compound; theory; remark; result
La2O2S(0001) covered by MgO(100); r²SCAN+rVV10; -; "work of separation per unit area 0.616 J/m^2; shortest distance across the interface 2.20 Å; potential step due to the interface dipole 0.0806 eV"
ZnSnSb2(100) covered by KCl(100); r²SCAN+rVV10; -; "work of separation per unit area 0.115 J/m^2; shortest distance across the interface 3.56 Å; potential step due to the interface dipole -0.152 eV"
monoclinic HfZrO4(102) [ferroelectric hafnia (210)] covered by CaSnF6(01-12); r²SCAN+rVV10; -; "work of separation per unit area 1.02 J/m^2; shortest distance across the interface 2.10 Å; potential step due to the interface dipole 0.00 eV"
Pb(111) on a Si2N2O(110) substrate; r²SCAN+rVV10; this method failed its lab check; "interface separation energy 0.86 J/m^2; work of adhesion (capped at twice the metal surface energy) 0.86 J/m^2"
Ba2ZnO3(001) covered by MgGeAs2(100); r²SCAN+rVV10; -; "work of separation per unit area 1.43 J/m^2; shortest distance across the interface 1.84 Å; potential step due to the interface dipole 2.12 eV"
Co2Al9(001) covered by In(110); r²SCAN+rVV10; -; "work of separation per unit area 1.79 J/m^2; shortest distance across the interface 2.53 Å; junction contact potential -0.224 eV"
Pt3Ge(101) covered by Sn(100); r²SCAN+rVV10; -; "work of separation per unit area 2.24 J/m^2; shortest distance across the interface 2.66 Å; junction contact potential -1.24 eV"
R-3m KYS2(10-14) on Pna21 MgSiN2(010); r²SCAN+rVV10; -; "work of separation per unit area 0.80 J/m^2; shortest distance across the interface 2.27 Å; potential step due to the interface dipole -0.10 eV"